Li4InAsO6 (space group C2), Li vacancy, site 2a at 0 0.29 0, in the growth that favours it most; r2SCAN with HSE06 band edges (remark: further charges may be stable); formation energy (charge +1, Fermi level at VBM): 2.52 eV; formation energy (charge 0, Fermi level at VBM): 2.04 eV; formation energy (charge -1, Fermi level at VBM): 3.35 eV
triclinic ZnSb2F12(011) slab (space group P-1), F-terminated, with F and F beneath; r2SCAN+rVV10; occupied surface-state level above the bulk VBM: 0.65 eV; isotropic surface stress f (tensile positive): 0.3 N/m
Sc2Ru3Pt (space group R-3m); hybrid DFT (HSE06); volume: 16.3 A^3/atom
CuAu-type In0.5Ga0.5As, silicon–vacancy defect pair (Si(Ga)–V(Ga)), an ordered alloy; DFT (r2SCAN) (remark: Si_Ga–v_Ga(-2) can rearrange into a lower defect; Si_Ga–v_Ga can rearrange into a lower defect); (-/2-) charge transition level above the VBM: 0.24 eV
triclinic As2OS2 (space group P1); r2SCAN+rVV10; hydrostatic pressure coefficient of the energy gap: -120 meV/GPa; computed derivative of the band gap with respect to ln V: 2.13 eV; computed volume deformation potential of the minimum direct band gap: 1.97 eV; bulk modulus B: 17.8 GPa
P63/mmc Tm(0001) on P-3m1 Li2CeN2(0001); r2SCAN+rVV10 with HSE06 band edges (remark: this method failed a lab check: a barrier's change between two metals on one substrate; 4f levels left out); electron injection barrier: 0.694 eV; hole injection barrier: 1.98 eV
orthorhombic Rb2GaAlS4 (space group Fddd); r2SCAN+rVV10; electron effective mass mn* (density of states): 0.48 m_0; conduction-band effective DOS at room temperature: 8.4e+18 cm^-3; energy separation between the two lowest conduction bands: 0.29 eV; mh: 2.0 m_0; mdh*: 2.6 m_0; valence-band effective DOS at room temperature: 1e+20 cm^-3
Tl2CuMnS4 (space group Fddd); DFT (r2SCAN); ΔE_hull: 54 meV per atom; cohesive energy per atom: 3.38 eV per atom; density: 5.61 g/cm³; ΔEf with SOC: -0.456 eV per atom
monoclinic ordered Sr0.75Ca0.25 (space group C2/m); DFT (r2SCAN); plasma frequency: 2.19 eV; r.m.s. Fermi speed: 2.90 ×10⁵ m/s; ρλ: 32.7 ×10⁻¹⁶ Ω m²; smallest principal plasma frequency: 1.67 eV; highest plasma frequency ωp in any direction: 2.87 eV; resistivity × MFP along the best axis: 21.5 ×10⁻¹⁶ Ω m²
tetragonal La2Rh3ZnAs4 (space group P-4m2); DFT (r2SCAN); La 5d PDOS at EF (states/eV/La atom): 0.32; La 4f PDOS at EF (states/eV/La atom): 0.078; Rh 4d PDOS at EF (states/eV/Rh atom): 0.50; Zn 3d PDOS at EF (states/eV/Zn atom): 0.009; As 4s PDOS at EF (states/eV/As atom): 0.050; As 4p PDOS at EF (states/eV/As atom): 0.24
cubic Ca4P (space group Pm-3m); r2SCAN+rVV10; CIELAB lightness L*: 64; color coordinate a*: 2; CIELAB b*: -3; C* (CIELAB color): 3
monoclinic Ba3Bi2Se6(010) slab (space group C2/m), Ba3Bi2Se6-terminated, with Ba3Bi2Se6 beneath; r2SCAN+rVV10; outward shift δz of outer Bi atoms with respect to mid-slab: -0.40 Å
monoclinic Ta2RhPd6 (space group C2/m); DFT (r2SCAN); CIELAB lightness L*: 79; color coordinate a*: 1; CIELAB b*: 0.00; C* (CIELAB color): 1
Ba6ZnRu2O12 (space group C2/m), at 600 K; DFT (r2SCAN); frequency at 50% cumulative lattice thermal conductivity for 100 nm grains: 54 cm⁻¹; frequency at 90% cumulative lattice thermal conductivity for 100 nm grains: 226 cm⁻¹
monoclinic YWN3 (space group P21/m), tungsten monovacancy (V(W)); r2SCAN with HSE06 band edges; unpaired-electron count n_unp at a net charge of +4: 0.00; unpaired-electron count n_unp at a net charge of +2: 0.00; unpaired-electron count n_unp at a net charge of +1: 1; unpaired-electron count n_unp at a net charge of 0: 0.00; unpaired-electron count n_unp at a net charge of -1: 1
monoclinic BaMo2O4(PO4)2 (space group P21/c), electrons as charge carriers; HSE06 + SOC (remark: The electrons are so heavy that they may hop rather than move in bands, which the calculation assumes); 600 K Seebeck coefficient when doped to 1e+18 carriers per cubic centimeter: -814 μV/K; 600 K Seebeck coefficient when doped to 1e+19 carriers per cubic centimeter: -615 μV/K; 600 K Seebeck coefficient when doped to 1e+20 carriers per cubic centimeter: -417 μV/K; 600 K Seebeck coefficient when doped to 1e+21 carriers per cubic centimeter: -219 μV/K